Simulation summary

Crystal & Space group & Functional & Remark & Result \\
\hline
CoNbVO6 & P1 & DFT (PBEsol) & another spin order may be lower & total magnetic moment per formula unit 3.00 μB \\
Co2 O12 Si4 Ti1 & P-1, no. 2 & r2SCAN+U+rVV10 & the magnetic order is undecided & net magnetisation 6.00 μB per formula unit \\
Ag1 Nb1 Ni1 & P4/nmm, no. 129 & r2SCAN meta-GGA & - & net magnetic moment 0.00 μB/formula unit \\
Cu1 F8 Ru1 & P-1, no. 2 & r2SCAN meta-GGA & - & magnetic moment 0.00 μB/formula unit \\
FePt2Cd & P4/mmm & DFT (PBEsol) & other calculations of this phase find no net moment & total magnetic moment 3.50 μB per formula unit \\
Co2 Mo3 Ru3 & Pmm2, no. 25 & r2SCAN meta-GGA & another spin order may be lower & total spin moment 2.69 μB per formula unit \\
Al1 H4 Li1 & I-4, no. 82 & r2SCAN meta-GGA & - & net magnetic moment 0.00 μB/formula unit \\
Ca3AsN & Pm-3m & r2SCAN+rVV10 & - & total magnetic moment 0.00 μB per formula unit \\
Cd1 Ni3 O12 Sn4 & Im-3, no. 204 & r2SCAN meta-GGA & another spin order may be lower & net magnetic moment 6.0 μB/formula unit \\
DyPt3Ga2 & P63/mmc & r2SCAN meta-GGA & 4f moments left out & total spin moment 0.00 μB per formula unit \\
Cs1 P1 Zn1 & P63/mmc, no. 194 & r2SCAN+rVV10 & - & net moment 0.00 μB/formula unit \\
Pr1 Rh2 Th1 & Amm2, no. 38 & r2SCAN meta-GGA & 4f moments left out & net magnetic moment per f.u. 0.00 μB \\
Cu2 O7 Sr2 Y2 & Ima2, no. 46 & r2SCAN+U & - & net magnetic moment 0.00 μB per formula unit \\
Ag1 C2 K1 O5 & P1, no. 1 & r2SCANh & - & total magnetic moment 0.00 μB/formula unit \\
LuRhS3 & Pnma & r2SCAN meta-GGA & - & net magnetic moment per f.u. 0.00 μB \\
C1 Ni4 Y1 & P6/mmm, no. 191 & DFT (PBE) & - & net magnetic moment 0.00 μB/formula unit \\
Co1 Ni2 Pd3 & Amm2, no. 38 & DFT (PBE) & another spin order may be lower & magnetic moment 4.43 μB/formula unit \\
Na4CuNi3O8 & C2/m & r2SCAN+U & the magnetic order is undecided & net moment 0.00 μB/formula unit \\
Mg3 Mn1 O4 & I4/mmm, no. 139 & r2SCAN meta-GGA & not the ground state & magnetic moment 5.00 μB per formula unit \\
N4 Ti1 V1 Zr2 & Cmmm, no. 65 & DFT-LDA & another spin order may be lower & net magnetisation 0.68 μB per formula unit \\
As6 Mn1 Rh1 & C2/m, no. 12 & r2SCAN meta-GGA & - & magnetic moment per formula unit 0.00 μB \\
Li1 Pu1 Rb1 S3 & Cmcm, no. 63 & r2SCAN+rVV10 & - & total spin moment 4.00 μB/formula unit \\
Al1 Ca1 Pt1 & Cmcm, no. 63 & r2SCAN meta-GGA & - & magnetic moment 0.00 μB/formula unit \\
Ca1 Cl2 Cs1 N3 & P2/m, no. 10 & r2SCAN+rVV10 & - & total spin moment per formula unit 0.00 μB \\